Calculated properties

Crystal  Symmetry  Theory  Result
dehydroxylated pyrophyllite (Al2O11Si4)  P-1, #2  HSE06+D3(BJ)  cell volume 216.6 Å³; number of formula units Z 1
Ga3AlBP5  R3m  r2SCANh  unit-cell volume (hexagonal axes, Z = 3) 556.8 Å³; volume per atom 18.56 Å³
CaZnO2  P-4m2  DFT-PBEsol  cell volume 51.62 Å³; number of formula units Z 1
trigonal cesium cerium bromide (Cs2CeBr6)  P-3m1, #164  hybrid DFT (HSE06)  cell volume V (9 atoms) 361.3 Å³; volume per atom 40.15 Å³